Computed values

Mn4Bi3As (space group P-6m2) was studied in GGA-PBE, where its unit-cell volume (8 atoms) equals 171.8 Å³ and its volume per atom equals 21.47 Å³. Within PET-OMat-S (machine-learned potential), CoPd6Al (space group P4/mmm) (remark: not the ground state) is found to have a unit cell volume of 117.1 Å³ and a number of formula units Z of 1.